First-principles data

Crystal; Symmetry; Functional; Remark; Undoped Seebeck coefficient (300 K) [μV/K]; Undoped Seebeck coefficient (600 K) [μV/K]; Undoped Seebeck coefficient (900 K) [μV/K]
rock-salt PbSe; Fm-3m, No. 225; r2SCAN with spin–orbit coupling; The undoped crystal's own electrons and holes change the coefficient by 10 μV/K or more up to 10¹⁸ per cm³ at 300 K, up to 10¹⁹ at 600 K and up to 10²⁰ at 900 K, and the second set's often at heavier doping and lower temperature too. Those values hang on the gap, and on giving electrons and holes the same relaxation time. r2SCAN usually makes a gap too narrow. HSE06 gives these bands a gap of 0.14 eV; -6; -7; -1